Formula & Space group & System & Functional & Remark & Seebeck coefficient at 600 K and a carrier concentration of 1e+18 cm⁻³ [uV/K] & Seebeck coefficient at 600 K and a carrier concentration of 1e+19 cm⁻³ [uV/K] & Seebeck coefficient at 600 K and a carrier concentration of 1e+20 cm⁻³ [uV/K] & Seebeck coefficient at 600 K and a carrier concentration of 1e+21 cm⁻³ [uV/K] \\
\hline
AgNO2 & Imm2 & holes in the valence band & HSE06 + SOC & - & 743 & 545 & 349 & 172 \\
TiSnO3 & P21/m & CB electrons & HSE06 + SOC & - & -811 & -613 & -415 & -223 \\
Cs3AlGe2O7 & C2/c & holes in the valence band & r2SCAN + SOC & The holes are so heavy that they may hop rather than move in bands, which the calculation assumes & 820 & 621 & 423 & 223 \\
Al2WO6 & P-31m & holes in the valence band & r2SCAN + SOC & - & 664 & 466 & 279 & 143 \\
Ca2Mg5Si8O22F2 & C2/m & holes & r2SCAN + SOC & - & 741 & 543 & 344 & 146 \\
Ba4Au2AsP & P2/m & electrons & r2SCAN + SOC & The undoped crystal's own electrons and holes change the coefficient by 10 μV/K or more up to 10¹⁸ per cm³ at 600 K and up to 10¹⁹ at 900 K, and the second set's often at heavier doping and lower temperature too. Those values hang on the gap, and on giving electrons and holes the same relaxation time. r2SCAN usually makes a gap too narrow. HSE06 gives these bands a gap of 0.93 eV & -528 & -348 & -171 & -56 \\
Ca2NbO3N & Cmc21 & holes in the valence band & r2SCAN + SOC & The holes are so heavy that they may hop rather than move in bands, which the calculation assumes & 859 & 661 & 463 & 266 \\
Zr3Ni4Bi2Sb2 & I-42m & holes in the valence band & r2SCAN + SOC & The undoped crystal's own electrons and holes change the coefficient by 10 μV/K or more up to 10¹⁸ per cm³ at 600 K and up to 10¹⁹ at 900 K, and the second set's often at heavier doping and lower temperature too. Those values, of which some even have their sign reversed, hang on the gap, and on giving electrons and holes the same relaxation time. HSE06 gives these bands a gap of 0.59 eV & 383 & 410 & 218 & 78 \\